DFT results

- Tm₄Os₇Ge₆ (Im3̄m, #229): r2SCAN meta-GGA conventional cell volume (Z = 2) 565.8 Å³
- Lu₄V₃TcO₁₄ (R3̄m, #166): r2SCAN+U unit cell volume (hexagonal axes, 66 atoms) 741.2 Å³
- UNiRuPt (Pmmm, #47): r2SCAN meta-GGA unit-cell volume 62.16 Å³, number of formula units Z 1, volume per atom 15.54 Å³
- Ir₂PtGa₃ (P4/mmm, #123): GGA-PBEsol unit cell volume (6 atoms) 84.96 Å³
- Li₂FeCrO₄ (I4̄m2, #119): r2SCAN+U unit cell volume 139.7 Å³, number of atoms in the cell 16
- HfZrTi₂Si₄ (Pm, #6): SevenNet-l3i5 (machine-learned potential) conventional cell volume 130.3 Å³, number of formula units Z 1
- KCu₂NbS₄ (P4̄2m, #111): HSEsol conventional cell volume 222.1 Å³, number of atoms in the cell 8, volume per atom 27.76 Å³
- Zr₂Co₁₂P₇ (P6̄, #174): r2SCAN meta-GGA volume of the conventional unit cell 239.4 Å³, number of formula units Z 1
- Rb₂Ta₁₅O₃₂ (R3̄, #148): r2SCAN meta-GGA unit cell volume (hexagonal axes) 1905 Å³, number of atoms in the cell 147
- NbNi₂Si₂ (I4/mmm, #139): GGA-PBEsol volume of the unit cell (10 atoms) 126.6 Å³, volume per atom 12.66 Å³
- Fe2TaSi (Fm-3m): r2SCAN meta-GGA volume of the unit cell (16 atoms) 198.1 Å³
- wolframite InTaO₄ (P2/c, #13): PET-OMAD-S (machine-learned potential) volume of the unit cell (12 atoms) 145.0 Å³, volume per atom 12.09 Å³
- TlBiF₄ (P4/mmm, #123): r2SCAN+rVV10 volume of the unit cell (6 atoms) 103.7 Å³
- Pd₃CuZn₂ (P4/mmm, #123): HSE12s conventional cell volume (6 atoms) 83.50 Å³
- NaAlS₂ (P4₃2₁2, #96): r2SCAN meta-GGA cell volume V (Z = 4) 355.8 Å³, volume per atom 22.24 Å³
- wurtzite InAs (P63mc): r2SCAN+rVV10 unit cell volume (4 atoms) 112.4 Å³, volume per atom 28.11 Å³
- VSe2 (P63mc): rVV10 volume of the unit cell (Z = 2) 125.7 Å³, volume per atom 20.95 Å³
- BSe (R3m, #160): MACE-MPA-0+D3(BJ) (machine-learned potential) (remark: doubtful: it relaxed to a cell whose proportions differ from the given one's by over 8%) volume of the unit cell (hexagonal axes, 12 atoms) 217.7 Å³, volume per atom 18.15 Å³
- MgPbAs₂ (P3m1, #156): GGA-PBEsol cell volume V 115.4 Å³, number of atoms in the cell 4
- C₇H₈N₄Te (P2₁, #4): HSE06+D3 unit cell volume (Z = 2) 448.1 Å³
- Sc₂TiS₄ (C2/m, #12): r2SCAN meta-GGA unit cell volume 277.1 Å³, number of atoms in the cell 14
- Mg₂TeS (Cm, #8): AM05 unit cell volume 443.2 Å³, number of atoms in the cell 16
- SrTi₂HfO₆ (R32, #155): SevenNet-0 (machine-learned potential) cell volume (hexagonal axes) 353.0 Å³, number of formula units Z 3
- Ca₂Rh₂As (Fdd2, #43): r2SCAN meta-GGA conventional cell volume (40 atoms) 830.4 Å³